Compound	Space group	Functional	Result
Ag2HgSiS2Te2	Aem2	DFT-PBEsol	unit cell volume 854.8 Å³; number of formula units Z 4; volume per atom 26.71 Å³
Ti3Pd4Sn2	P-3m1	DFT-r2SCAN	volume of the unit cell (Z = 1) 149.4 Å³; volume per atom 16.60 Å³